DFT results

According to r2SCAN meta-GGA, monoclinic La2CuAu2 (C2/m, #12) has an E above hull of 29 meV atom⁻¹, a crystal binding energy relative to isolated atoms of 4.41 eV/atom, a N(E_F) of 0.76 per eV per atom, a γ_band of 9.00 mJ/(mol K²), a D_calc of 9.88 g/cc and a formation energy with SOC of -0.717 eV/atom.